DFT results

compound; space group; case; functional; remark; result
SrSnP; P4/nmm; electrons; HSE06 + spin-orbit coupling; -; "S at carrier concentration 1e+18 cm⁻³ and T = 300 K -2 uV/K; S at carrier concentration 1e+19 cm⁻³ and T = 300 K -2 uV/K; S at carrier concentration 1e+20 cm⁻³ and T = 300 K -2 uV/K"
SrLuCuS3; Cmcm; electrons; r²SCAN + spin-orbit coupling; -; "S at carrier concentration 1e+18 cm⁻³ and T = 300 K -437 uV/K; S at carrier concentration 1e+19 cm⁻³ and T = 300 K -244 uV/K; S at carrier concentration 1e+20 cm⁻³ and T = 300 K -87 uV/K"
AlGa2InS6; No. 15; p-type conduction; r²SCAN + spin-orbit coupling; -; "S at carrier concentration 1e+18 cm⁻³ and T = 300 K 674 uV/K; S at carrier concentration 1e+19 cm⁻³ and T = 300 K 476 uV/K; S at carrier concentration 1e+20 cm⁻³ and T = 300 K 281 uV/K; S at carrier concentration 1e+21 cm⁻³ and T = 300 K 100 uV/K"
SrB2S4; P21/c; electrons; r²SCAN + spin-orbit coupling; -; "S at carrier concentration 1e+18 cm⁻³ and T = 300 K -596 uV/K; S at carrier concentration 1e+19 cm⁻³ and T = 300 K -400 uV/K; S at carrier concentration 1e+20 cm⁻³ and T = 300 K -218 uV/K; S at carrier concentration 1e+21 cm⁻³ and T = 300 K -82 uV/K"
BaAs2O6; P-31m; holes; r²SCAN + spin-orbit coupling; -; "S at carrier concentration 1e+18 cm⁻³ and T = 300 K 791 uV/K; S at carrier concentration 1e+19 cm⁻³ and T = 300 K 592 uV/K; S at carrier concentration 1e+20 cm⁻³ and T = 300 K 394 uV/K; S at carrier concentration 1e+21 cm⁻³ and T = 300 K 199 uV/K"
B-type Y2O3; -; free carriers (electrons); HSE06 + spin-orbit coupling; -; "S at carrier concentration 1e+18 cm⁻³ and T = 300 K -506 uV/K; S at carrier concentration 1e+19 cm⁻³ and T = 300 K -311 uV/K; S at carrier concentration 1e+20 cm⁻³ and T = 300 K -135 uV/K; S at carrier concentration 1e+21 cm⁻³ and T = 300 K -42 uV/K"
Sn2RbBr5; No. 140; p-type conduction; HSE06 + spin-orbit coupling; -; "S at carrier concentration 1e+18 cm⁻³ and T = 300 K 668 uV/K; S at carrier concentration 1e+19 cm⁻³ and T = 300 K 470 uV/K; S at carrier concentration 1e+20 cm⁻³ and T = 300 K 275 uV/K; S at carrier concentration 1e+21 cm⁻³ and T = 300 K 102 uV/K"
CaSr2AsN; No. 74; p-type conduction; r²SCAN + spin-orbit coupling; The undoped crystal's own electrons and holes change the coefficient by 10 μV/K or more up to 10¹⁸ per cm³ at 900 K, and the second set's often at heavier doping and lower temperature too. Those values hang on the gap, and on giving electrons and holes the same relaxation time. r2SCAN usually makes a gap too narrow. HSE06 gives these bands a gap of 1.09 eV; "S at carrier concentration 1e+18 cm⁻³ and T = 300 K 393 uV/K; S at carrier concentration 1e+19 cm⁻³ and T = 300 K 207 uV/K; S at carrier concentration 1e+20 cm⁻³ and T = 300 K 88 uV/K; S at carrier concentration 1e+21 cm⁻³ and T = 300 K 54 uV/K"
SbO2; No. 52; p-type conduction; r²SCAN + spin-orbit coupling; -; "S at carrier concentration 1e+18 cm⁻³ and T = 300 K 701 uV/K; S at carrier concentration 1e+19 cm⁻³ and T = 300 K 503 uV/K; S at carrier concentration 1e+20 cm⁻³ and T = 300 K 306 uV/K; S at carrier concentration 1e+21 cm⁻³ and T = 300 K 120 uV/K"
Ag2S3; Fdd2; electrons; r²SCAN + spin-orbit coupling; The undoped crystal's own electrons and holes change the coefficient by 10 μV/K or more up to 10¹⁸ per cm³ at 900 K, and the second set's often at heavier doping and lower temperature too. Those values hang on the gap, and on giving electrons and holes the same relaxation time. r2SCAN usually makes a gap too narrow. HSE06 gives these bands a gap of 1.71 eV; "S at carrier concentration 1e+18 cm⁻³ and T = 300 K -521 uV/K; S at carrier concentration 1e+19 cm⁻³ and T = 300 K -327 uV/K; S at carrier concentration 1e+20 cm⁻³ and T = 300 K -157 uV/K; S at carrier concentration 1e+21 cm⁻³ and T = 300 K -61 uV/K"
AlB2-type TiB2; No. 191; p-type conduction; r²SCAN + spin-orbit coupling; The undoped crystal's own electrons and holes change the coefficient by 10 μV/K or more up to 10²¹ per cm³ at 300 K, up to 10²¹ at 600 K and up to 10²¹ at 900 K, and the second set's often at heavier doping and lower temperature too. Those values, of which some even have their sign reversed, hang on the overlap, and on giving electrons and holes the same relaxation time. r2SCAN can close a real gap; "S at carrier concentration 1e+18 cm⁻³ and T = 300 K -18 uV/K; S at carrier concentration 1e+19 cm⁻³ and T = 300 K -18 uV/K; S at carrier concentration 1e+20 cm⁻³ and T = 300 K -18 uV/K; S at carrier concentration 1e+21 cm⁻³ and T = 300 K -21 uV/K"
CaHI; No. 129; free carriers (electrons); r²SCAN + spin-orbit coupling; -; "S at carrier concentration 1e+18 cm⁻³ and T = 300 K -472 uV/K; S at carrier concentration 1e+19 cm⁻³ and T = 300 K -277 uV/K; S at carrier concentration 1e+20 cm⁻³ and T = 300 K -110 uV/K; S at carrier concentration 1e+21 cm⁻³ and T = 300 K -41 uV/K"
Ta3LaO9; No. 11; p-type conduction; r²SCAN + spin-orbit coupling; -; "S at carrier concentration 1e+18 cm⁻³ and T = 300 K 746 uV/K; S at carrier concentration 1e+19 cm⁻³ and T = 300 K 547 uV/K; S at carrier concentration 1e+20 cm⁻³ and T = 300 K 349 uV/K; S at carrier concentration 1e+21 cm⁻³ and T = 300 K 157 uV/K"
SrHfV2O8; C2/m; holes; r²SCAN + spin-orbit coupling; -; "S at carrier concentration 1e+18 cm⁻³ and T = 300 K 637 uV/K; S at carrier concentration 1e+19 cm⁻³ and T = 300 K 439 uV/K; S at carrier concentration 1e+20 cm⁻³ and T = 300 K 246 uV/K; S at carrier concentration 1e+21 cm⁻³ and T = 300 K 95 uV/K"
Mg2TaN3; C2/m; electrons; r²SCAN + spin-orbit coupling; -; "S at carrier concentration 1e+18 cm⁻³ and T = 300 K -406 uV/K; S at carrier concentration 1e+19 cm⁻³ and T = 300 K -215 uV/K; S at carrier concentration 1e+20 cm⁻³ and T = 300 K -72 uV/K; S at carrier concentration 1e+21 cm⁻³ and T = 300 K -45 uV/K"
thortveitite-type In2Ge2O7; C2/m; holes; r²SCAN + spin-orbit coupling; -; "S at carrier concentration 1e+18 cm⁻³ and T = 300 K 699 uV/K; S at carrier concentration 1e+19 cm⁻³ and T = 300 K 502 uV/K; S at carrier concentration 1e+20 cm⁻³ and T = 300 K 309 uV/K; S at carrier concentration 1e+21 cm⁻³ and T = 300 K 148 uV/K"
Ba9Ge4O; No. 87; free carriers (electrons); r²SCAN + spin-orbit coupling; The undoped crystal's own electrons and holes change the coefficient by 10 μV/K or more up to 10¹⁹ per cm³ at 600 K and up to 10²⁰ at 900 K, and the second set's often at heavier doping and lower temperature too. Those values hang on the gap, and on giving electrons and holes the same relaxation time. r2SCAN usually makes a gap too narrow. HSE06 gives these bands a gap of 0.39 eV; "S at carrier concentration 1e+18 cm⁻³ and T = 300 K -426 uV/K; S at carrier concentration 1e+19 cm⁻³ and T = 300 K -244 uV/K; S at carrier concentration 1e+20 cm⁻³ and T = 300 K -101 uV/K; S at carrier concentration 1e+21 cm⁻³ and T = 300 K -31 uV/K"
Al2InP3; No. 9; p-type conduction; r²SCAN + spin-orbit coupling; -; "S at carrier concentration 1e+18 cm⁻³ and T = 300 K 566 uV/K; S at carrier concentration 1e+19 cm⁻³ and T = 300 K 371 uV/K; S at carrier concentration 1e+20 cm⁻³ and T = 300 K 194 uV/K; S at carrier concentration 1e+21 cm⁻³ and T = 300 K 64 uV/K"
GaMg2SbN4; No. 31; free carriers (electrons); r²SCAN + spin-orbit coupling; -; "S at carrier concentration 1e+18 cm⁻³ and T = 300 K -288 uV/K; S at carrier concentration 1e+19 cm⁻³ and T = 300 K -117 uV/K; S at carrier concentration 1e+20 cm⁻³ and T = 300 K -31 uV/K"
HfCs2F6; No. 164; p-type conduction; r²SCAN + spin-orbit coupling; The holes are so heavy that they may hop rather than move in bands, which the calculation assumes; "S at carrier concentration 1e+18 cm⁻³ and T = 300 K 834 uV/K; S at carrier concentration 1e+19 cm⁻³ and T = 300 K 636 uV/K; S at carrier concentration 1e+20 cm⁻³ and T = 300 K 439 uV/K; S at carrier concentration 1e+21 cm⁻³ and T = 300 K 248 uV/K"
Ca4Mg[B4O6(OH)6](CO3)2; No. 12; p-type conduction; HSE06 + spin-orbit coupling; The holes are so heavy that they may hop rather than move in bands, which the calculation assumes; "S at carrier concentration 1e+18 cm⁻³ and T = 300 K 709 uV/K; S at carrier concentration 1e+19 cm⁻³ and T = 300 K 511 uV/K; S at carrier concentration 1e+20 cm⁻³ and T = 300 K 312 uV/K; S at carrier concentration 1e+21 cm⁻³ and T = 300 K 116 uV/K"
K3BAs2; No. 15; free carriers (electrons); HSE06 + spin-orbit coupling; -; "S at carrier concentration 1e+18 cm⁻³ and T = 300 K -499 uV/K; S at carrier concentration 1e+19 cm⁻³ and T = 300 K -310 uV/K; S at carrier concentration 1e+20 cm⁻³ and T = 300 K -160 uV/K; S at carrier concentration 1e+21 cm⁻³ and T = 300 K -49 uV/K"
Sn2BaO3; No. 74; free carriers (electrons); r²SCAN + spin-orbit coupling; The undoped crystal's own electrons and holes change the coefficient by 10 μV/K or more up to 10¹⁸ per cm³ at 900 K, and the second set's often at heavier doping and lower temperature too. Those values hang on the gap, and on giving electrons and holes the same relaxation time. r2SCAN usually makes a gap too narrow. HSE06 gives these bands a gap of 1.28 eV; "S at carrier concentration 1e+18 cm⁻³ and T = 300 K -456 uV/K; S at carrier concentration 1e+19 cm⁻³ and T = 300 K -262 uV/K; S at carrier concentration 1e+20 cm⁻³ and T = 300 K -98 uV/K; S at carrier concentration 1e+21 cm⁻³ and T = 300 K -24 uV/K"
Pt(SO4)2; C2/m; electrons; r²SCAN + spin-orbit coupling; -; "S at carrier concentration 1e+18 cm⁻³ and T = 300 K -645 uV/K; S at carrier concentration 1e+19 cm⁻³ and T = 300 K -447 uV/K; S at carrier concentration 1e+20 cm⁻³ and T = 300 K -255 uV/K; S at carrier concentration 1e+21 cm⁻³ and T = 300 K -100 uV/K"
Ga8As7N; F-43m; electrons; HSE06 + spin-orbit coupling; -; "S at carrier concentration 1e+18 cm⁻³ and T = 300 K -45 uV/K; S at carrier concentration 1e+19 cm⁻³ and T = 300 K -64 uV/K; S at carrier concentration 1e+20 cm⁻³ and T = 300 K -54 uV/K"
KZnBH4Cl2; No. 11; p-type conduction; HSE06 + spin-orbit coupling; -; "S at carrier concentration 1e+18 cm⁻³ and T = 300 K 719 uV/K; S at carrier concentration 1e+19 cm⁻³ and T = 300 K 521 uV/K; S at carrier concentration 1e+20 cm⁻³ and T = 300 K 322 uV/K; S at carrier concentration 1e+21 cm⁻³ and T = 300 K 114 uV/K"
Cu3Pt9B5; No. 189; p-type conduction; r²SCAN + spin-orbit coupling; The undoped crystal's own electrons and holes change the coefficient by 10 μV/K or more up to 10²¹ per cm³ at 300 K, up to 10²¹ at 600 K and up to 10²¹ at 900 K, and the second set's often at heavier doping and lower temperature too. Those values, of which some even have their sign reversed, hang on the overlap, and on giving electrons and holes the same relaxation time. r2SCAN can close a real gap. HSE06 gives these bands no gap; "S at carrier concentration 1e+18 cm⁻³ and T = 300 K -12 uV/K; S at carrier concentration 1e+19 cm⁻³ and T = 300 K -12 uV/K; S at carrier concentration 1e+20 cm⁻³ and T = 300 K -11 uV/K; S at carrier concentration 1e+21 cm⁻³ and T = 300 K -10 uV/K"
Ca2GeS3; No. 71; p-type conduction; HSE06 + spin-orbit coupling; -; "S at carrier concentration 1e+18 cm⁻³ and T = 300 K 625 uV/K; S at carrier concentration 1e+19 cm⁻³ and T = 300 K 427 uV/K; S at carrier concentration 1e+20 cm⁻³ and T = 300 K 232 uV/K; S at carrier concentration 1e+21 cm⁻³ and T = 300 K 69 uV/K"
TlZr2C MAX phase; -; free carriers (electrons); HSE06 + spin-orbit coupling; -; S at carrier concentration 1e+21 cm⁻³ and T = 300 K 5 uV/K
Y3CuSiS7; P63; holes; HSE06 + spin-orbit coupling; -; "S at carrier concentration 1e+18 cm⁻³ and T = 300 K 573 uV/K; S at carrier concentration 1e+19 cm⁻³ and T = 300 K 376 uV/K; S at carrier concentration 1e+20 cm⁻³ and T = 300 K 189 uV/K; S at carrier concentration 1e+21 cm⁻³ and T = 300 K 61 uV/K"
NaBaBO3; C2/m; electrons; HSE06 + spin-orbit coupling; -; "S at carrier concentration 1e+18 cm⁻³ and T = 300 K -424 uV/K; S at carrier concentration 1e+19 cm⁻³ and T = 300 K -232 uV/K; S at carrier concentration 1e+20 cm⁻³ and T = 300 K -79 uV/K"
SnHgCa; No. 186; p-type conduction; r²SCAN + spin-orbit coupling; The undoped crystal's own electrons and holes change the coefficient by 10 μV/K or more up to 10²⁰ per cm³ at 300 K, up to 10²⁰ at 600 K and up to 10²⁰ at 900 K, and the second set's often at heavier doping and lower temperature too. Those values, of which some even have their sign reversed, hang on the overlap, and on giving electrons and holes the same relaxation time. r2SCAN can close a real gap. HSE06 gives these bands no gap; "S at carrier concentration 1e+18 cm⁻³ and T = 300 K -43 uV/K; S at carrier concentration 1e+19 cm⁻³ and T = 300 K -42 uV/K; S at carrier concentration 1e+20 cm⁻³ and T = 300 K -28 uV/K; S at carrier concentration 1e+21 cm⁻³ and T = 300 K 16 uV/K"